Computed values

compound; symmetry; method; remark; piezo constant e14 [C/m2]
TiBa₄P₄; P4̄3n; r²SCAN+rVV10 and r²SCAN; signs depend on the cell's orientation; 0.12